According to r2SCAN with HSE06 band edges, a vacant Hf site (Va_Hf) in hafnon (HfSiO₄) has an emission width at 300 K (electron capture at charge -3) of 0.83 eV.

At the r2SCAN with spin–orbit coupling level, hole carriers in wurtzite Ge₀.₅Si₀.₅ (P6₃mc, #186) (remark: The undoped crystal's own electrons and holes change the coefficient by 10 μV/K or more up to 10¹⁸ per cm³ at 600 K and up to 10¹⁹ at 900 K, and the second set's often at heavier doping and lower temperature too. Those values, of which some even have their sign reversed, hang on the gap, and on giving electrons and holes the same relaxation time. r2SCAN usually makes a gap too narrow. HSE06 gives these bands a gap of 0.91 eV) shows a highest power factor over relaxation time (with a coefficient of at least 100 microvolt per K, 300 K) of 3.9 ×10¹⁰ W/(m K² s), a highest power factor over relaxation time (with a coefficient of at least 100 microvolt per K, 600 K) of 12 ×10¹⁰ W/(m K² s) and a highest power factor over relaxation time (with a coefficient of at least 100 microvolt per K, 900 K) of 26 ×10¹⁰ W/(m K² s).

According to B3LYP, GdSi (Pnma, #62) has a spin moment of Gd of 7.14 μB.

According to HSE06 with spin–orbit coupling, hole carriers in Sr₃SnSe₄ (Pmm2, #25) has a highest power factor over relaxation time (300 K) of 4.6 ×10¹⁰ W/(m K² s), a highest power factor over relaxation time (600 K) of 12 ×10¹⁰ W/(m K² s) and a highest power factor over relaxation time (900 K) of 21 ×10¹⁰ W/(m K² s).

At the MACE-MPA-0 (machine-learned potential) level, the (10-10) surface of NiCuSb₂ (P-3m1, #164) (slab thickness = 14.0 Å) shows a surface energy of 0.6 J/m2.

According to PBEsol, MnRhCoAl (F-43m, #216) has a density of states within about 0.4 eV of the Fermi level of 0.621 states/eV per atom, a spin polarisation near the Fermi level of 72.54 %, a largest spin moment on one atom of 2.985 μB, a magnetocrystalline anisotropy (positive for an easy axis) of 0.000 meV/atom, a magnetocrystalline anisotropy per volume (positive for an easy axis) of 0.000 MJ/m³ and an orbital moment of the most magnetic element of 0.025 μB.

At the r2SCAN level, a self-trapped hole in MgHgZn2S4 (I-42m) (remark: no self-trapped carrier was found) shows a trapping energy of 0.00 eV.

At the a learned potential level, amorphous Si51Mg22Y16Sc11 oxide shows a density of 3.136 g/cm³, a number density of 76.660 atoms/nm³ and a mean coordination of the cations of 4.796.